DFT results

Ac4Ir2S [R-3m] by r²SCAN+rVV10 => volume 33 A^3/atom